Within r2SCAN+SOC, FeNi2GaN (P4/mmm) is found to have an orbital moment μ_L of Ni for spins parallel to the c axis of 0.010 μ_B, an orbital moment μ_L of N for spins parallel to the c axis of 0.000 μ_B, an orbital moment per Ni atom (M ∥ a) of 0.010 μ_B and an orbital moment per N atom (M ∥ a) of 0.003 μ_B.
Within r2SCAN+SOC, tetragonal Mg4NiRh5 (P4/mmm) is found to have an orbital moment μ_L of Ni for spins parallel to the c axis of 0.091 μ_B and an orbital moment per Ni atom (M ∥ a) of 0.079 μ_B.
Within r2SCAN+SOC, tetragonal Fe3Au2 (I4/mmm) is found to have an orbital moment μ_L of Au for spins parallel to the c axis of 0.024 μ_B and an orbital moment per Au atom (M ∥ a) of 0.036 μ_B.
MnNi4In (F-43m) was studied in r2SCAN+SOC, where its orbital moment per Mn atom (M ∥ a) equals 0.006 μ_B and its orbital moment per Ni atom (M ∥ a) equals 0.034 μ_B.
Within r2SCAN+SOC, tetragonal FeCoAl2 (I4/mmm) is found to have an orbital moment per Co atom (M ∥ a) of 0.027 μ_B.